Calculations on the (131) face of monoclinic Sr6Te3SeS2 (No. 12) (terminated by Sr6Te3SeS2 over Sr6Te3SeS2) with r2SCAN+rVV10 yield an outer atoms move out from slab middle (Sr) of -0.07 Å, an outer atoms move out from slab middle (Te) of 0.18 Å, an outer atoms move out from slab middle (S) of -0.12 Å and an outer atoms move out from slab middle (Se) of -0.03 Å.
With r2SCAN, we obtain for tetragonal Ru5AlGe4 (No. 123) an electrons per atom (filled shells, Ru 4d) of 7.6, a band centre from the Fermi level (filled shells, Ru 4d) of -2.67 eV, an electrons per atom (filled shells, Al 3p) of 2.0, a band centre from the Fermi level (filled shells, Al 3p) of -4.17 eV, an electrons per atom (filled shells, Ge 4s) of 1.3 and a band centre from the Fermi level (filled shells, Ge 4s) of -9.88 eV.